Calculated properties

* Ta2Mo3S10 (Cm): rVV10 volume of the conventional unit cell 569.2 Å³, number of atoms in the cell 30
* rocksalt yttrium monosulfide: r2SCAN unit cell volume 168.7 Å³, number of atoms in the cell 8
* Pb6CdSe7 (I4/mmm): HSE06 unit-cell volume (28 atoms) 803.1 Å³
* Na7Ni5AgO10 (Cm): PBE+U volume of the conventional unit cell (46 atoms) 624.2 Å³